First-principles data

Compound, Space group, Case, Functional, Remark, Result
alpha-MoO3, -, "nitrogen at the oxygen position, direct coordinates 0.23 0.25 0.03, Wyckoff symbol 4c", HSE06, further charges may be stable, transition level (3+/+) above Ev 1.82 eV; transition level (3+/+) below Ec 1.73 eV; transition level (+/−) above Ev 2.21 eV; transition level (+/−) below Ec 1.33 eV
monoclinic ZrO2, "P21/c, #14", tantalum at the zirconium position neighboring calcium at the zirconium position, r2SCAN, -, double acceptor level (−/2−) above Ev 4.21 eV
Ba1 O3 Ti1, "C2221, #20", "chlorine at the oxygen position, Wyck. 4b, frac. coords. 0 0.52 0.25", DD-RSH-CAM, further charges may be stable, donor level (+/0) above Ev 3.91 eV
Nb4 O11 Sr1, "P6322, #182", "missing oxygen atom, Wyckoff position 12i (0.06, 0.44, 0.65)", HSE06, further charges may be stable, double donor level (2+/+) above Ev 3.89 eV; double donor level (2+/+) below Ec 0.31 eV